DFT results

| Compound | Space group | System | Method | Result |
|---|---|---|---|---|
| CIF₃ (trifluoroiodomethane) | No. 36 | +1.5% (010) biaxial strain, out-of-plane dimension fixed | r2SCAN+D3(BJ) | elastic strain energy -0.551 meV per atom; direction-averaged in-plane stress σ_ip (positive for tension) 0.235 GPa |
| Ga₂Al₂B₃As₇ | No. 160 | under biaxial strain of -1.5% in the (0001) plane | r2SCAN | elastic strain energy 5.440 meV per atom; direction-averaged in-plane stress σ_ip (positive for tension) -3.146 GPa |
| Ni₃C (nickel carbide) | No. 167 | under biaxial strain of +2.4% in the (0001) plane | MACE-MPA-0 (machine-learned potential) | elastic strain energy 9.938 meV per atom; direction-averaged in-plane stress σ_ip (positive for tension) 6.419 GPa |
| ZrS3 | P21/m | +2.25% uniaxial strain along [100], other dimensions held | MACE-MPA-0+D3(BJ) (machine-learned potential) | elastic strain energy 3.558 meV per atom; uniaxial stress (+ tensile, − compressive) 2.333 GPa |
| WZ indium phosphide | - | uniaxial strain ε = -2.4% along [11-20] | PBEsol | elastic strain energy 4.143 meV per atom; uniaxial stress (+ tensile, − compressive) -2.191 GPa |
| Fe₂Pd₃Ni₃ intermetallic | No. 47 | -3% (001) biaxial strain, out-of-plane dimension fixed | EAM (force field) | elastic strain energy 25.43 meV per atom; direction-averaged in-plane stress σ_ip (positive for tension) -11.44 GPa |
| ordered Ge₀.₁₂₅Si₀.₈₇₅ | No. 121 | under biaxial strain of +1% in the (001) plane | Tersoff (force field) | elastic strain energy 1.782 meV per atom; direction-averaged in-plane stress σ_ip (positive for tension) 1.394 GPa |
| KNa₂TlBrCl₃ | No. 6 | under biaxial strain of +3% in the (001) plane | r2SCAN | elastic strain energy 4.373 meV per atom; direction-averaged in-plane stress σ_ip (positive for tension) 0.808 GPa |
| wurtzite-derived zinc silicon nitride | - | shear strain of +1.8% between the [100] and [010] directions | MACE-MPA-0 (machine-learned potential) | elastic strain energy 1.314 meV per atom; tangential stress 2.201 GPa |
| CuAg2C3N3S3 | Cm | +3.6% biaxial strain in the (001) plane | PBEsol | elastic strain energy 7.824 meV per atom; direction-averaged in-plane stress σ_ip (positive for tension) 1.669 GPa |
| Cs4TlI4Cl | I4 | +1.6% uniaxial strain along [100] | LDA | elastic strain energy 0.727 meV per atom; uniaxial stress (+ tensile, − compressive) 0.307 GPa |
| Cd₄S₂SeTe | No. 160 | uniaxial strain ε = -0.75% along [1-100] | r2SCAN | elastic strain energy 0.223 meV per atom; uniaxial stress (+ tensile, − compressive) -0.335 GPa |